With r²SCAN, we obtain for AlLiB2O5 (space group #15) (remark: without LO-TO splitting) a highest-frequency Γ mode without LO–TO splitting of 1533 cm-1.